{"formula": "cubic Ba2CeFeO6", "sg": "Fm-3m", "xc": "r2SCAN+U", "occupation n_5p per Ba atom": 5.9, "occupied Ba 5p band center relative to the Fermi level [eV]": -11.41, "occupation n_5d per Ce atom": 1.7, "occupied Ce 5d band center relative to the Fermi level [eV]": -3.33, "occupation n_4f per Ce atom": 0.9, "occupied Ce 4f band center relative to the Fermi level [eV]": -2.06}
{"formula": "monoclinic Br3FeRb", "sg": "C2/c", "xc": "r2SCAN+U+rVV10", "avg. Bader charge (Rb) [e]": 0.87, "avg. Bader charge (Fe) [e]": 1.23, "avg. Bader charge (Br) [e]": -0.70}
{"formula": "amorphous Si79B21 oxynitride with 20% N", "xc": "r2SCAN+rVV10", "remark": "a learned potential made the glass; the cells have voids", "⟨Z*⟩ of B [e]": 2.18, "⟨Z*⟩ of N [e]": -1.95, "⟨Z*⟩ of O [e]": -1.66, "⟨Z*⟩ of Si [e]": 3.19}
{"formula": "monoclinic NiP4W3", "sg": "Pm", "xc": "r²SCAN", "avg. Bader vol. (W) [Å³]": 13.6, "avg. Bader vol. (Ni) [Å³]": 10.4, "avg. Bader vol. (P) [Å³]": 15.3}
{"formula": "rhombohedral AsCaO8PSr2", "sg": "R3m", "xc": "G0W0+BSE", "binding energy of the lowest zero-momentum exciton [eV]": 0.947, "refractive index at 589 nm including excitonic effects": 1.763}
{"formula": "rhombohedral Bi2GeSnTe5", "sg": "R3m", "case": "+2.4% [1-100] uniaxial strain, lateral dimensions fixed", "xc": "r2SCAN+rVV10", "calculated band gap [eV]": 0.23}
{"formula": "tetragonal Mn3Pd12Sb", "sg": "P4/mmm", "xc": "r2SCAN + SOC", "MCA constant [MJ/m³]": -0.17, "E_MAE [meV per magnetic atom]": -0.085, "spin contribution to the magnetization [T]": 0.71}
{"formula": "trigonal GeO16Si7", "sg": "P3121", "xc": "r²SCAN", "strongest infrared line wavenumber [1/cm]": 1066, "infrared intensity I_IR of the strongest IR-active phonon [km/mol]": 2987, "total IR intensity [km/mol]": 19197, "maximum polar LO phonon wavenumber [1/cm]": 1223}
{"formula": "hexagonal NbZr2", "sg": "P6/mmm", "case": "with the lattice vectors of HfZr2", "xc": "r²SCAN", "lowest Γ-point phonon frequency excluding acoustic modes (imaginary reported as negative) [1/cm]": -37.25}
{"formula": "Ba8Ni2Ag", "sg": "C2/m", "xc": "r²SCAN", "worst-axis ρ_0λ [×10⁻¹⁶ Ω m²]": 53.7, "spin polarisation of the current [%]": -14}
{"formula": "LiFeSi2O6", "sg": "C2/c", "xc": "r2SCAN+U", "valence-band separation E_v1 − E_v2 within the VBM spin channel [eV]": 0.00}
{"formula": "C6H20CuNiO16", "sg": "P-1", "xc": "r2SCAN+U+rVV10", "volume magnetization μ_0M [T]": 0.098}
{"formula": "orthorhombic B4HfTa", "sg": "Pmmm", "xc": "HSE", "ΔE_f [eV per atom]": -0.91}
{"formula": "cubic ZrO2(110) on Mg3P2O8(011)", "xc": "r2SCAN+rVV10", "W_sep [J m⁻²]": 1.27, "minimum interfacial distance [Å]": 1.95, "interfacial dipole energy [eV]": -1.59}
{"formula": "tetragonal CaGaInTe4", "sg": "I-4", "xc": "DD-r2SCANH", "calculated band gap [eV]": 1.38}
{"formula": "YF3", "case": "F migration by the vacancy mechanism, orthorhombic, charge +1", "xc": "HSE", "remark": "not checked against measurements", "hopping barrier ΔE_m for the second-shortest site-to-site jump (2.56 Å) [eV]": 0.14}
{"formula": "rhombohedral B4BiCr3O12", "sg": "R32", "case": "(11-23) surface, top layer O (out of BO), then half a layer of O and Cr, from the bulk band edges", "xc": "HSE", "surface electron affinity [eV]": 2.22}
{"formula": "InGaSb2", "sg": "P-4m2", "xc": "LDA", "cell volume per atom [Å3/atom]": 30.7}
{"formula": "α-tungsten trioxide", "sg": "P4/ncc", "case": "holes", "xc": "r2SCAN + SOC", "remark": "The undoped crystal's own electrons and holes change the coefficient by 10 μV/K or more up to 10¹⁸ per cm³ at 900 K, and the second set's often at heavier doping and lower temperature too. Those values hang on the gap, and on giving electrons and holes the same relaxation time. r2SCAN usually makes a gap too narrow. HSE06 gives these bands a gap of 2.33 eV", "Seebeck coefficient α for a doping density of 1e+18/cm³ at room temperature [μV K⁻¹]": 795, "Seebeck coefficient α for a doping density of 1e+19/cm³ at room temperature [μV K⁻¹]": 596, "Seebeck coefficient α for a doping density of 1e+20/cm³ at room temperature [μV K⁻¹]": 399, "Seebeck coefficient α for a doping density of 1e+21/cm³ at room temperature [μV K⁻¹]": 207}
{"formula": "Na2In2SiS6", "sg": "Cc", "xc": "r²SCAN", "remark": "signs depend on the cell's orientation", "r42 Pockels coefficient [pm/V]": -0.79, "r13 Pockels coefficient [pm/V]": -0.78, "r62 Pockels coefficient [pm/V]": -0.08, "r21 Pockels coefficient [pm/V]": 0.03}
{"formula": "In2GaBP4", "sg": "Pmm2", "case": "on the lattice of In2GaBAs4", "xc": "GGA-PBEsol", "calculated band gap [eV]": 0.21}
{"formula": "triclinic O5PTeTl", "sg": "P-1", "xc": "r²SCAN", "average self-force constant of Tl [N/m]": 35, "average self-force constant of P [N/m]": 949, "average self-force constant of Te [N/m]": 376, "average self-force constant of O [N/m]": 287}
{"formula": "monoclinic CaMg5Se6", "sg": "C2/m", "xc": "r²SCAN", "maximum polar LO phonon wavenumber [1/cm]": 323}
{"formula": "HfTaTc2", "sg": "Fm-3m", "xc": "r²SCAN", "lightness in the CIE L*a*b* color space": 77, "a* coordinate in CIELAB color space": -3, "color parameter b*": -6, "chroma in the CIE L*a*b* colour space": 6}
{"formula": "double perovskite Ba2NbO6Tm", "case": "Tm-on-Ba antisite defect, under the most favorable growth conditions for the defect", "xc": "r2SCAN with HSE06 band edges", "remark": "further charges may be stable", "defect formation energy at the valence band maximum (q = +1) [eV]": -1.88, "defect formation energy at the valence band maximum (q = 0) [eV]": 2.03}
{"formula": "TiTa3Nb2N6", "sg": "R32", "xc": "optB86b-vdW", "DOS within ~0.4 eV of E_F [states/eV per atom]": 0.288}
{"formula": "monoclinic K2(H2O2)(C2O4)", "sg": "C2/c", "xc": "r2SCAN shifted to the HSE06 gap", "long-wavelength limit of the optical refractive index n_∞": 1.54, "electronic dielectric constant": 2.38, "589 nm refractive index": 1.56, "double refraction at long wavelengths": 0.059, "Δn at 589 nm": 0.063, "Abbe's number": 59}
{"formula": "La4CuAu2Sb8", "sg": "I-42m", "xc": "r2SCAN+rVV10", "wavelength of the dip in R(λ) [nm]": 700, "reflectivity at the bottom of the spectral dip [%]": 41}
{"formula": "LaPd2Sb2", "sg": "P4/nmm", "xc": "r²SCAN", "plasma energy ħω_p [eV]": 3.83, "v_F,rms [×10⁵ m/s]": 6.26, "figure of merit ρ_0λ [×10⁻¹⁶ Ω m²]": 22.0, "lowest free-carrier plasma energy [eV]": 3.00, "largest principal plasma frequency [eV]": 4.18, "product of resistivity and electron mean free path along the most favourable axis [×10⁻¹⁶ Ω m²]": 18.3}
{"formula": "tetragonal AsBaRu", "sg": "P4/nmm", "xc": "r2SCAN+rVV10", "G-modulus [GPa]": 19.0, "E-modulus [GPa]": 48.2, "ν": 0.27, "ρ [g cm⁻³]": 6.08, "bulk modulus [GPa]": 28.8, "universal anisotropy": 8.1}
{"formula": "defect chalcopyrite mercury gallium selenide", "xc": "r2SCAN + SOC", "undoped thermopower at 900 K with ∇T along a [μV K⁻¹]": -594, "Seebeck tensor component S_cc at 900 K without doping [μV K⁻¹]": -482}
{"formula": "orthorhombic MgSe3TeZn3", "sg": "Imm2", "xc": "HSE", "cell volume per atom [Å3/atom]": 25.4}